First-principles data

formula  space group  functional  cell volume [Å³]  number of atoms in the cell
NaLiBa2H6  P4mm  r2SCAN  162.4  10